Simulation summary

Task: estimate the r2SCAN with spin–orbit coupling result for hole transport in orthorhombic Ga1 Rh1 S3 (space group Pnma).
Answer: Seebeck coefficient at 300 K (doping 1e+18 per cm³) 602 μV/K, Seebeck coefficient at 300 K (doping 1e+19 per cm³) 407 μV/K, Seebeck coefficient at 300 K (doping 1e+20 per cm³) 232 μV/K and Seebeck coefficient at 300 K (doping 1e+21 per cm³) 100 μV/K

Q: What does HSE06 with spin–orbit coupling give for electron transport in orthorhombic Sb1 Se1 (space group Imm2)?
A: The highest power factor over relaxation time (with a coefficient of at least 100 microvolt per K, 300 K) is 20 ×10¹⁰ W/(m K² s).

Q: What does DFT (LDA) give for WMoTe4 (space group Cmm2)?
A: The volume is 24.9 Å³/atom.

Task: estimate the r2SCAN+DMFT at 600 K with a fixed double counting result for tetragonal Co3 Zn5 (space group P4/mmm) (remark: with mostly assumed scattering).
Answer: paramagnet's electronic thermal conductivity at 600 K by DMFT 30.5 W/(m K)

Q: What does DFT-HSE06 give for W on Zr's site in amorphous ZrO2 (mean over sites) (remark: this method failed its lab check; a learned potential made the glass)?
A: The transition level above valence band (+2/+1) is 3.00 eV, the transition level below conduction band (+2/+1) is 2.20 eV, the transition level above valence band (+1/0) is 3.64 eV, the transition level below conduction band (+1/0) is 1.57 eV, the transition level above valence band (0/-1) is 4.24 eV and the transition level below conduction band (0/-1) is 0.97 eV.

Q: What does HSE12 give for rhombohedral Al4 Ge2 La1 Pt1 (space group R-3m) (on the lattice of LaNiAl4Ge2)?
A: The theoretical band gap is 0.00 eV.

Task: estimate the r2SCAN+rVV10 result for orthorhombic Au1 Br2 Cl2 K2 (space group Fmmm).
Answer: distance to the next valence band of its spin 1.28 eV

Q: What does r2SCAN+rVV10 give for amorphous Si–Zr–O–N (33.5 at.% Si, 4.6 at.% Zr, 33.4 at.% O and 28.5 at.% N) (remark: a learned potential made the glass; this method failed its lab check; its conductivities tend to be low)?
A: The Allen-Feldman thermal conductivity (600 K) is 1.31 W/(m K).

Q: What does DFT-r2SCAN give for orthorhombic Cd1 F8 Ge1 Na2 (space group Cmmm)?
A: The electrons per atom (filled shells, F 2p) is 5.7 and the band centre from the valence band top (filled shells, F 2p) is -2.29 eV.

Task: estimate the SevenNet-l3i5 (machine-learned potential) result for Mg3Zn3S2Se4 (space group Cm) (remark: without LO-TO splitting).
Answer: highest zone-center phonon 326 cm-1

Task: estimate the r2SCAN with spin–orbit coupling result for hole transport in triclinic C4 F2 O2 Tl1 (space group P-1).
Answer: Seebeck coefficient at 300 K (doping 1e+18 per cm³) 694 μV/K, Seebeck coefficient at 300 K (doping 1e+19 per cm³) 496 μV/K, Seebeck coefficient at 300 K (doping 1e+20 per cm³) 302 μV/K and Seebeck coefficient at 300 K (doping 1e+21 per cm³) 132 μV/K

Q: What does DFT-r2SCAN give for orthorhombic Cu1 Pd1 Rh1 Sc1 (space group Pmmm)?
A: The field gradient Vzz (Sc) is 0.84 ×10²¹ V/m², the field gradient's asymmetry (Sc) is 0.19, the quadrupole coupling size (Sc) is 4.49 MHz, the highest NQR line (Sc) is 0.960 MHz, the field gradient Vzz (Rh) is -8.21 ×10²¹ V/m² and the field gradient's asymmetry (Rh) is 0.19.

Q: What does DFT-r2SCAN give for the cubic calcium titanate (210) surface (CaO termination above TiO2, from the bulk band edges)?
A: The surface electron affinity is 2.64 eV.

Q: What does DFT-r2SCAN give for ilmenite AgSbO3 (space group R-3) (no spin)?
A: The density is 6.67 g/cm³ and the cohesive energy is 3.92 eV/atom.

Q: What does r2SCAN+rVV10 with HSE06 band edges give for Se on the S site in monoclinic Ge1 S1 Se1 (space group P2_1/c)?
A: The unpaired electrons (charge +1) is 1 and the unpaired electrons (charge 0) is 0.00.

Task: estimate the r2SCAN+U result for rhombohedral Fe1 O6 Rh1 Sr3 (space group R-3c) (at 300 K).
Answer: median free path (heat carriers) 21 nm, median speed (heat carriers) 3.2 km/s and median lifetime (heat carriers) 6.1 ps

Task: estimate the r2SCAN+rVV10 result for rhombohedral C1 Se3 Te3 Y8 (space group R-3m).
Answer: interband ε2 (0.5 eV) 14, interband ε2 (0.75 eV) 28, interband ε2 (1 eV) 22, interband ε2 (1.25 eV) 18, interband ε2 (1.5 eV) 14 and interband ε2 (2 eV) 8.4

Task: estimate the r2SCAN with hybrid band edges result for an a-La0.7Al0.3O1.5/gallium nitride gate stack (remark: a learned potential made the glass).
Answer: hole barrier 0.639 eV

Task: estimate the r2SCAN with HSE06 band edges result for a substitutional C impurity at the O site in triclinic strontium germanate (space group P-1) (site 2i at 0.31 0.63 0.67, in the growth that favours it most) (remark: further charges may be stable).
Answer: formation energy with Fermi level at valence band top (charge -2) 10.94 eV

Task: estimate the DFT-r2SCAN result for Mg5Pd2ZnIn2 (space group P4/mbm).
Answer: unscreened plasma energy of free electrons 5.67 eV, least unscreened plasma energy over polarisations 4.20 eV, lowest plasmon 11.79 eV, plasmonic quality −ε1/ε2 at 633 nm 1.6, sunlight absorbed by an opaque piece 18 % and daylight through a 10 nm film 25 %

Task: estimate the DFT-HSE06 result for LiHf2Cl6 (space group P-31m) (at 2 GPa).
Answer: density of states within about 0.2 eV of the Fermi level 0.545 states/eV per atom

Q: What does DFT-r2SCAN give for orthorhombic Co1 Cu1 Sc1 (space group Imma)?
A: The resistivity times mean free path along worst axis is 16.6 ×10⁻¹⁶ Ω m² and the spin polarisation of current is 35 %.

Task: estimate the HSE12 result for monoclinic Al1 Ga1 S2 Se1 (space group Cm) (+1% biaxial strain in the (100) plane, other dimensions held).
Answer: theoretical smallest direct gap 3.426 eV, energy relative to the unstrained cell 1.302 meV/atom and mean in-plane stress, positive in tension 0.878 GPa

Q: What does r2SCAN+rVV10 give for 3C-Ag (100)/tetragonal germanium dioxide (100) (remark: this method failed a lab check: work of separation)?
A: The work of separation is 0.748 J/m².